Simulation summary

DFT-r2SCAN predicts that scheelite-type BiAsO₄ has a density of 7.60 g/cm3, an energy relative to the most stable decomposition products of -136 meV atom⁻¹ and a cohesive energy (E_coh) of 4.18 eV atom⁻¹. Experiment gives BiAsO4 (I41/a) a density of 7.64 g/cm³ (tetrarooseveltite, scheelite type, from X-ray cell).
DFT-r2SCAN gives ZnRaOS in #63 a density of 6.80 g/cm3, an energy relative to the most stable decomposition products of -18 meV atom⁻¹ and a cohesive energy (E_coh) of 4.15 eV atom⁻¹.